DFT results

Crystal & Space group & Method & Direct absorption at 589 nm [per μm] & Efficiency of an ideal solar cell 0.5 μm thick by direct absorption [%] \\
\hline
FrK2Sb & Fm-3m & r²SCAN+rVV10 shifted to the HSE06 gap & 14 & 31.1 \\
Rb2IBr3 & P42/nmc & r²SCAN+rVV10 shifted to the HSE06 gap & 0.00 & 17.5 \\